r2SCAN run on GeP2Ru3Sc3 (space group P-62m) finished: energy above the convex hull = 0.0 meV per atom, cohesive energy per atom = 5.79 eV per atom, total DOS at the Fermi energy = 0.27 per eV per atom, bare Sommerfeld coefficient = 5.85 mJ/(mol K²), density = 6.87 g cm⁻³
r2SCAN run on FO12Sr5V3 (space group P63/m) finished: isochoric molar heat capacity at 50 K = 94 J/(mol K), isochoric molar heat capacity at 100 K = 216 J/(mol K), isochoric molar heat capacity at 200 K = 344 J/(mol K), isochoric molar heat capacity at 298 K = 407 J/(mol K), isochoric molar heat capacity at 600 K = 483 J/(mol K), isochoric molar heat capacity at 1000 K = 508 J/(mol K)